{"formula": "Zr2AlB3", "sg": "P-3m1", "xc": "DFT-r2SCAN", "cell volume (12 atoms) [Å³]": 152.6}
{"formula": "C2GeSbTi4", "sg": "P-6m2", "xc": "DFT-r2SCAN", "unit cell volume [Å³]": 112.8, "number of formula units Z": 1, "volume per atom [Å³]": 14.10}
{"formula": "CuIn14PS16Se16Sr8", "sg": "Pm", "xc": "HSEsol", "unit cell volume (56 atoms) [Å³]": 1484}
{"formula": "KLaO6Zr2", "sg": "I-42m", "xc": "DFT-PBE", "volume of the conventional unit cell (Z = 2) [Å³]": 282.9}
{"formula": "HfSSe", "sg": "P6_3mc", "xc": "rev-vdW-DF2", "cell volume [Å³]": 142.4, "number of formula units Z": 2}
{"formula": "Ce2Se4Sr", "sg": "I-42d", "xc": "r²SCAN+rVV10", "unit cell volume [Å³]": 742.6, "number of formula units Z": 4}
{"formula": "Ac2MgO6Si", "sg": "P6_3mc", "xc": "DFT-r2SCAN", "cell volume V (20 atoms) [Å³]": 240.6, "volume per atom [Å³]": 12.03}
{"formula": "NdCuAl", "sg": "P-62m", "xc": "DFT-r2SCAN", "unit cell volume [Å³]": 181.7, "number of atoms in the cell": 9, "volume per atom [Å³]": 20.19}
{"formula": "Al2Ga2InSb5", "sg": "R3m", "xc": "PET-OMAD-S (machine-learned potential)", "cell volume (hexagonal axes) [Å³]": 898.2, "number of atoms in the cell": 30}
{"formula": "monoclinic benzene (C6H6)", "xc": "DFT (LDA)", "volume of the conventional unit cell [Å³]": 202.5, "number of formula units Z": 2}
{"formula": "NaAlGe", "sg": "P4/nmm", "xc": "MACE-MPA-0 (machine-learned potential)", "unit cell volume [Å³]": 125.2, "number of atoms in the cell": 6}
{"formula": "Au4MnS4", "sg": "I-42m", "xc": "DFT-HSE06", "volume of the conventional unit cell [Å³]": 386.3, "number of atoms in the cell": 18, "volume per atom [Å³]": 21.46}